DFT results

Ba3Y2Cu2PtO10 (C2/m) was studied in HSE06, where its calculated band gap equals 3.48 eV.

Within PBEsol, B2 YIr (Pm-3m) is found to have a resistivity times mean free path, ρλ (mean over directions) of 21.10 10⁻¹⁶ Ω m².

CrNiCo4Al2 (R-3m) was studied in LDA, where its net moment equals 0.62 μB/atom.

Within r2SCAN with HSE06 band edges, Ge(P) in MgP2 (P43212) (Wyckoff position 8b at (0.2, 0.72, 0.44), most favourable chemical potential limit for the defect) is found to have a formation energy with Fermi level in mid gap of 1.32 eV.